Calculated properties

According to r2SCAN+rVV10, K3Ru4P5 (P2_1/m) has a total spin moment per formula unit of 0.00 μB.
At the r2SCAN meta-GGA level, Bi5Ru2O12 (C2/m) shows a total spin moment per formula unit of 0.00 μB.
According to r2SCAN+U, Mg2ZnO3 (P-3m1) has a total spin moment per formula unit of 0.00 μB.
According to r2SCAN meta-GGA, V3MoN4 (P-6m2) has a total spin moment per formula unit of 0.00 μB.